First-principles data

r2SCAN + spin-orbit coupling gives mobile electrons in germanium-III (remark: The undoped crystal's own electrons and holes change the coefficient by 10 μV/K or more up to 10¹⁸ per cm³ at 900 K, and the second set's often at heavier doping and lower temperature too. Those values hang on the gap, and on giving electrons and holes the same relaxation time. r2SCAN usually makes a gap too narrow. HSE06 gives these bands a gap of 0.93 eV) a maximum power factor per unit relaxation time (PF/τ) at 300 K of 38 ×10¹⁰ W/(m K² s), a maximum power factor per unit relaxation time (PF/τ) at 600 K of 95 ×10¹⁰ W/(m K² s) and a maximum power factor per unit relaxation time (PF/τ) at 900 K of 140 ×10¹⁰ W/(m K² s).
HSE06 + spin-orbit coupling gives mobile electrons in ZnBeSe₂ (Pna2₁) a peak thermoelectric power factor per relaxation time at 300 K for a thermopower magnitude of 100 μV/K or more of 17 ×10¹⁰ W/(m K² s).
HSE06 + spin-orbit coupling gives valence-band holes in ordered Sc₂Se₂.₅S₀.₅ (C2/m) a maximum power factor per unit relaxation time (PF/τ) at 300 K of 5.2 ×10¹⁰ W/(m K² s), a maximum power factor per unit relaxation time (PF/τ) at 600 K of 15 ×10¹⁰ W/(m K² s) and a maximum power factor per unit relaxation time (PF/τ) at 900 K of 25 ×10¹⁰ W/(m K² s).
HSE06 + spin-orbit coupling gives mobile electrons in AgBiSnS₃ (P2₁/m) a maximum power factor per unit relaxation time (PF/τ) at 300 K of 15 ×10¹⁰ W/(m K² s), a maximum power factor per unit relaxation time (PF/τ) at 600 K of 37 ×10¹⁰ W/(m K² s) and a maximum power factor per unit relaxation time (PF/τ) at 900 K of 52 ×10¹⁰ W/(m K² s).
HSE06 + spin-orbit coupling gives mobile electrons in AgCNH₂S₂ (I4̄2d) a maximum power factor per unit relaxation time (PF/τ) at 300 K of 6.7 ×10¹⁰ W/(m K² s), a maximum power factor per unit relaxation time (PF/τ) at 600 K of 16 ×10¹⁰ W/(m K² s) and a maximum power factor per unit relaxation time (PF/τ) at 900 K of 22 ×10¹⁰ W/(m K² s).
r2SCAN + spin-orbit coupling predicts that valence-band holes in CaBi₂O₆ (P4₂/mnm) (remark: The undoped crystal's own electrons and holes change the coefficient by 10 μV/K or more up to 10¹⁹ per cm³ at 300 K, up to 10²⁰ at 600 K and up to 10²¹ at 900 K, and the second set's often at heavier doping and lower temperature too. Those values, of which some even have their sign reversed, hang on the gap, and on giving electrons and holes the same relaxation time. r2SCAN usually makes a gap too narrow. HSE06 gives these bands a gap of 0.99 eV) has a maximum power factor per unit relaxation time (PF/τ) at 300 K of 5.9 ×10¹⁰ W/(m K² s), a maximum power factor per unit relaxation time (PF/τ) at 600 K of 13 ×10¹⁰ W/(m K² s) and a maximum power factor per unit relaxation time (PF/τ) at 900 K of 17 ×10¹⁰ W/(m K² s).
r2SCAN + spin-orbit coupling predicts that holes in PrOI (P4/nmm) has a maximum power factor per unit relaxation time (PF/τ) at 300 K of 10 ×10¹⁰ W/(m K² s), a maximum power factor per unit relaxation time (PF/τ) at 600 K of 26 ×10¹⁰ W/(m K² s) and a maximum power factor per unit relaxation time (PF/τ) at 900 K of 41 ×10¹⁰ W/(m K² s).
HSE06 + spin-orbit coupling predicts that mobile electrons in Ag₅VO₄F₂ (Amm2) has a maximum power factor per unit relaxation time (PF/τ) at 300 K of 5.2 ×10¹⁰ W/(m K² s), a maximum power factor per unit relaxation time (PF/τ) at 600 K of 14 ×10¹⁰ W/(m K² s) and a maximum power factor per unit relaxation time (PF/τ) at 900 K of 25 ×10¹⁰ W/(m K² s).
r2SCAN + spin-orbit coupling gives mobile electrons in C₄H₈Cl₂GeO₂ (C2/c) a maximum power factor per unit relaxation time (PF/τ) at 300 K of 14 ×10¹⁰ W/(m K² s), a maximum power factor per unit relaxation time (PF/τ) at 600 K of 27 ×10¹⁰ W/(m K² s) and a maximum power factor per unit relaxation time (PF/τ) at 900 K of 38 ×10¹⁰ W/(m K² s).
r2SCAN + spin-orbit coupling predicts that holes in RuPSe (P21/c) (remark: The undoped crystal's own electrons and holes change the coefficient by 10 μV/K or more up to 10¹⁹ per cm³ at 600 K and up to 10²⁰ at 900 K, and the second set's often at heavier doping and lower temperature too. Those values hang on the gap, and on giving electrons and holes the same relaxation time. r2SCAN usually makes a gap too narrow. HSE06 gives these bands a gap of 0.81 eV) has a maximum power factor per unit relaxation time (PF/τ) at 300 K of 4.9 ×10¹⁰ W/(m K² s), a maximum power factor per unit relaxation time (PF/τ) at 600 K of 16 ×10¹⁰ W/(m K² s) and a maximum power factor per unit relaxation time (PF/τ) at 900 K of 32 ×10¹⁰ W/(m K² s).
HSE06 + spin-orbit coupling predicts that holes in TaPtGa (F-43m) has a maximum power factor per unit relaxation time (PF/τ) at 300 K of 24 ×10¹⁰ W/(m K² s), a maximum power factor per unit relaxation time (PF/τ) at 600 K of 65 ×10¹⁰ W/(m K² s) and a maximum power factor per unit relaxation time (PF/τ) at 900 K of 110 ×10¹⁰ W/(m K² s).
r2SCAN + spin-orbit coupling gives electrons in SnS2 (Fd-3m) a maximum power factor per unit relaxation time (PF/τ) at 300 K of 8.8 ×10¹⁰ W/(m K² s), a maximum power factor per unit relaxation time (PF/τ) at 600 K of 24 ×10¹⁰ W/(m K² s) and a maximum power factor per unit relaxation time (PF/τ) at 900 K of 41 ×10¹⁰ W/(m K² s).
r2SCAN + spin-orbit coupling gives valence-band holes in CsBePO₄ (cesium beryllium phosphate) (Pnma) a maximum power factor per unit relaxation time (PF/τ) at 300 K of 13 ×10¹⁰ W/(m K² s), a maximum power factor per unit relaxation time (PF/τ) at 600 K of 21 ×10¹⁰ W/(m K² s) and a maximum power factor per unit relaxation time (PF/τ) at 900 K of 26 ×10¹⁰ W/(m K² s).
r2SCAN + spin-orbit coupling gives valence-band holes in Ruddlesden–Popper Ba₃Hf₂S₇ (I4/mmm) (remark: The undoped crystal's own electrons and holes change the coefficient by 10 μV/K or more up to 10¹⁸ per cm³ at 900 K, and the second set's often at heavier doping and lower temperature too. Those values hang on the gap, and on giving electrons and holes the same relaxation time. r2SCAN usually makes a gap too narrow. HSE06 gives these bands a gap of 1.49 eV) a maximum power factor per unit relaxation time (PF/τ) at 300 K of 9.9 ×10¹⁰ W/(m K² s), a maximum power factor per unit relaxation time (PF/τ) at 600 K of 29 ×10¹⁰ W/(m K² s) and a maximum power factor per unit relaxation time (PF/τ) at 900 K of 45 ×10¹⁰ W/(m K² s).
r2SCAN + spin-orbit coupling gives mobile electrons in Sr₃In₂P₄ (Pnnm) (remark: The undoped crystal's own electrons and holes change the coefficient by 10 μV/K or more up to 10¹⁸ per cm³ at 900 K, and the second set's often at heavier doping and lower temperature too. Those values hang on the gap, and on giving electrons and holes the same relaxation time. r2SCAN usually makes a gap too narrow. HSE06 gives these bands a gap of 1.33 eV) a maximum power factor per unit relaxation time (PF/τ) at 300 K of 8.2 ×10¹⁰ W/(m K² s), a maximum power factor per unit relaxation time (PF/τ) at 600 K of 20 ×10¹⁰ W/(m K² s) and a maximum power factor per unit relaxation time (PF/τ) at 900 K of 29 ×10¹⁰ W/(m K² s).
HSE06 + spin-orbit coupling gives valence-band holes in Sn(PO₄)F (Pnma) a maximum power factor per unit relaxation time (PF/τ) at 300 K of 15 ×10¹⁰ W/(m K² s), a maximum power factor per unit relaxation time (PF/τ) at 600 K of 18 ×10¹⁰ W/(m K² s) and a maximum power factor per unit relaxation time (PF/τ) at 900 K of 17 ×10¹⁰ W/(m K² s).
r2SCAN + spin-orbit coupling gives holes in HoOF (R-3m) a maximum power factor per unit relaxation time (PF/τ) at 300 K of 18 ×10¹⁰ W/(m K² s), a maximum power factor per unit relaxation time (PF/τ) at 600 K of 31 ×10¹⁰ W/(m K² s) and a maximum power factor per unit relaxation time (PF/τ) at 900 K of 35 ×10¹⁰ W/(m K² s).
r2SCAN + spin-orbit coupling predicts that holes in Cs2Hg3S4 (Ibam) (remark: The holes are so heavy that they may hop rather than move in bands, which the calculation assumes) has a maximum power factor per unit relaxation time (PF/τ) at 300 K of 9.0 ×10¹⁰ W/(m K² s), a maximum power factor per unit relaxation time (PF/τ) at 600 K of 15 ×10¹⁰ W/(m K² s) and a maximum power factor per unit relaxation time (PF/τ) at 900 K of 19 ×10¹⁰ W/(m K² s).
r2SCAN + spin-orbit coupling predicts that holes in delafossite AgScO2 (R-3m) has a maximum power factor per unit relaxation time (PF/τ) at 300 K of 35 ×10¹⁰ W/(m K² s), a maximum power factor per unit relaxation time (PF/τ) at 600 K of 74 ×10¹⁰ W/(m K² s) and a maximum power factor per unit relaxation time (PF/τ) at 900 K of 94 ×10¹⁰ W/(m K² s).
r2SCAN + spin-orbit coupling gives mobile electrons in Cd₂P₃I (C2/c) a peak thermoelectric power factor per relaxation time at 300 K for a thermopower magnitude of 100 μV/K or more of 4.5 ×10¹⁰ W/(m K² s) and a peak thermoelectric power factor per relaxation time at 600 K for a thermopower magnitude of 100 μV/K or more of 14 ×10¹⁰ W/(m K² s).
HSE06 + spin-orbit coupling gives electrons in Ag2SnTeSe2 (Cmc21) a maximum power factor per unit relaxation time (PF/τ) at 300 K of 1.1 ×10¹⁰ W/(m K² s), a maximum power factor per unit relaxation time (PF/τ) at 600 K of 3.0 ×10¹⁰ W/(m K² s) and a maximum power factor per unit relaxation time (PF/τ) at 900 K of 6.4 ×10¹⁰ W/(m K² s).
r2SCAN + spin-orbit coupling predicts that mobile electrons in Cu₂HgSnTe₂Se₂ (C2) (remark: The undoped crystal's own electrons and holes change the coefficient by 10 μV/K or more up to 10¹⁹ per cm³ at 300 K, up to 10¹⁹ at 600 K and up to 10²⁰ at 900 K, and the second set's often at heavier doping and lower temperature too. Those values hang on the overlap, and on giving electrons and holes the same relaxation time. r2SCAN can close a real gap. HSE06 gives these bands a gap of 0.27 eV) has a peak thermoelectric power factor per relaxation time at 300 K for a thermopower magnitude of 100 μV/K or more of 3.2 ×10¹⁰ W/(m K² s), a peak thermoelectric power factor per relaxation time at 600 K for a thermopower magnitude of 100 μV/K or more of 10 ×10¹⁰ W/(m K² s) and a peak thermoelectric power factor per relaxation time at 900 K for a thermopower magnitude of 100 μV/K or more of 19 ×10¹⁰ W/(m K² s).
HSE06 + spin-orbit coupling predicts that mobile electrons in GaSe₂ (P1) has a maximum power factor per unit relaxation time (PF/τ) at 300 K of 14 ×10¹⁰ W/(m K² s), a maximum power factor per unit relaxation time (PF/τ) at 600 K of 46 ×10¹⁰ W/(m K² s) and a maximum power factor per unit relaxation time (PF/τ) at 900 K of 84 ×10¹⁰ W/(m K² s).
HSE06 + spin-orbit coupling predicts that electrons in anti-Ruddlesden–Popper Ca4As2O (I4/mmm) has a peak thermoelectric power factor per relaxation time at 900 K for a thermopower magnitude of 100 μV/K or more of 12 ×10¹⁰ W/(m K² s).